## Hf<sub>3</sub>CoRhCuAl<sub>3</sub> (P-6, #174)
r²SCAN results
d ln μ/d ln V of the magnetic moment μ: 2.79
bulk modulus B: 154 GPa

## ThCr4Al8 (I4/mmm)
r²SCAN results
d ln μ/d ln V of the magnetic moment μ: 1.19
bulk modulus B: 98.0 GPa

## Y<sub>2</sub>Co<sub>3</sub>Ge<sub>5</sub> (Ibam, #72)
r²SCAN results
d ln μ/d ln V of the magnetic moment μ: 2.27
bulk modulus B: 124 GPa

## Li<sub>2</sub>RuO<sub>3</sub> (C2/m, #12)
r²SCAN results
d ln μ/d ln V of the magnetic moment μ: 0.05
bulk modulus B: 126 GPa

## NbVSe4 (P2/m)
r2SCAN+rVV10 results
d ln μ/d ln V of the magnetic moment μ: 0.44
bulk modulus B: 32.8 GPa

## Ti2Fe2Ir2ZnAl (P-4m2)
r²SCAN results
d ln μ/d ln V of the magnetic moment μ: 4.56
bulk modulus B: 190 GPa

## Fe5Al2Si (I4/mmm)
r²SCAN results
d ln μ/d ln V of the magnetic moment μ: 1.28

## Ti<sub>5</sub>In<sub>2</sub>Al (I4/mmm, #139)
r²SCAN results
d ln μ/d ln V of the magnetic moment μ: 2.47
bulk modulus B: 104 GPa

## CaCoAuP (P4/nmm, #129)
r²SCAN results
d ln μ/d ln V of the magnetic moment μ: 1.11
bulk modulus B: 83.2 GPa

## ScFe<sub>4</sub>P<sub>2</sub> (P4<sub>2</sub>/mnm, #136)
r²SCAN results
d ln μ/d ln V of the magnetic moment μ: 1.17
bulk modulus B: 129 GPa

## La<sub>2</sub>Co<sub>2</sub>Cu (Immm, #71)
r²SCAN results
d ln μ/d ln V of the magnetic moment μ: 1.57
bulk modulus B: 69.1 GPa

## Ti<sub>5</sub>ZnIn<sub>4</sub> (P4/mmm, #123)
r²SCAN results
d ln μ/d ln V of the magnetic moment μ: 4.33
bulk modulus B: 102 GPa

## Ta<sub>5</sub>Mo<sub>4</sub>Co (P4/mmm, #123)
r²SCAN results
d ln μ/d ln V of the magnetic moment μ: 1.44

## Mn<sub>2</sub>Ni<sub>9</sub>As (P4/mmm, #123)
r²SCAN results
d ln μ/d ln V of the magnetic moment μ: 0.75
bulk modulus B: 189 GPa

## Ba2FeSnO6 (P4/mmm)
r2SCAN+U results
d ln μ/d ln V of the magnetic moment μ: 0.34
bulk modulus B: 153 GPa

## TiMnPt<sub>2</sub>Ga<sub>2</sub> (P-3m1, #164)
r²SCAN results
d ln μ/d ln V of the magnetic moment μ: 0.77
bulk modulus B: 153 GPa

## CrNiSi (Pnma)
r²SCAN results
d ln μ/d ln V of the magnetic moment μ: 0.98

## Pb<sub>2</sub>MnReO<sub>6</sub> (I4mm, #107)
r2SCAN+U results
d ln μ/d ln V of the magnetic moment μ: 0.27
bulk modulus B: 68.4 GPa

## NbHfO₄ (P2₁/c)
r²SCAN results
d ln μ/d ln V of the magnetic moment μ: 0.29
bulk modulus B: 234 GPa

## Ti<sub>2</sub>Cu<sub>3</sub> (P4/nmm, #129)
r²SCAN results
d ln μ/d ln V of the magnetic moment μ: 1.40
bulk modulus B: 150 GPa

## BaYCr<sub>2</sub>O<sub>8</sub> (C2, #5)
r2SCAN+U results
d ln μ/d ln V of the magnetic moment μ: 0.13
bulk modulus B: 53.5 GPa

## MnPd<sub>7</sub> (Cmmm, #65)
r²SCAN results
d ln μ/d ln V of the magnetic moment μ: 0.25
bulk modulus B: 173 GPa

## Yb2O2S (P-3m1)
r²SCAN results
d ln μ/d ln V of the magnetic moment μ: -0.15
bulk modulus B: 127 GPa

## CrMnRhZn (F-43m, #216)
r²SCAN results
d ln μ/d ln V of the magnetic moment μ: 0.63
bulk modulus B: 138 GPa